Q: What does SCAN+rVV10 give for the (100) surface of In3SbTe2 (IST) (Immm) (d_slab = 6.5 Å) (remark: doubtful: it includes the strain energy of another functional's geometry)?
A: The surface energy per unit area is 0.56 J m⁻².

Q: What does GGA-PBEsol give for CO2 (P21/c) (remark: doubtful)?
A: The electron effective mass is 1.33 m_0.

Task: estimate the optPBE-vdW result for C11H20N2S3 (P1) (remark: doubtful: it includes the strain energy of another functional's geometry).
Answer: formation energy -0.12 eV/atom

Task: estimate the Boltzmann equation in r2SCAN+rVV10 result for ordered AlSb0.5P0.5 (I-42d).
Answer: relative coherence contribution to the lattice thermal conductivity at room temperature (BTE, r2SCAN) 0.47 %, ratio of maximum to minimum directional lattice thermal conductivity at room temperature from the Boltzmann transport equation with the r2SCAN functional 1.08, smallest principal value of the lattice thermal conductivity tensor at room temperature from the Boltzmann transport equation with r²SCAN 30.18 W/(m K), mean fractional phonon linewidth at room temperature from r²SCAN Boltzmann transport calculations 0.41 % and directionally averaged lattice thermal conductivity κL at room temperature from the r2SCAN phonon BTE 31.76 W/(m K)

Task: estimate the r²SCAN result for Mn2VSe4 (C2/m) (at 600 K).
Answer: frequency below which phonons contribute 50% of κL in 100 nm grains 59 cm⁻¹ and frequency below which phonons contribute 90% of κL in 100 nm grains 138 cm⁻¹

Task: estimate the r²SCAN result for La2Pt2Zn3 (C2/m).
Answer: real part of the dielectric function at 633 nm -2.6 and imaginary permittivity ε″ at 633 nm 19

Task: estimate the HSE result for Li on Zn's site next to a vacancy of Zn in InGaZnO4 (P2/m) (an ordered alloy).
Answer: net magnetic moment of the defect with charge -2 1 μB and net magnetic moment of the defect with charge -3 0 μB

Q: What does r2SCAN+rVV10 give for Hg2PCl (Pmma)?
A: The E_above_hull is 38 meV/atom, the cohesive energy is 1.96 eV/atom, the density is 7.30 g/cm³ and the heat of formation with spin-orbit effects included is -0.386 eV/atom.

Q: What does r2SCAN+U give for manganese americium oxide (Mn2Am2O7) (Fd-3m)?
A: The theoretical SOC-corrected band gap is 0.00 eV.

Task: estimate the r²SCAN result for CuAlTeS (Cc).
Answer: net magnetic moment μ 0.00 μB per atom

Task: estimate the r2SCAN with HSE06 band edges result for a hydrogen interstitial defect (H_{i}) in HoTaO4 (holmium tantalate) (C2/c) (remark: 4f levels left out).
Answer: (1-/1+) charge transition level above the VBM 4.04 eV and (1-/1+) charge transition level below the CBM 1.68 eV

Q: What does r²SCAN give for Sr2Ca6RhAg intermetallic (Fm-3m)?
A: The Js is 0.025 T and the electron spin polarisation at εF is -34 %.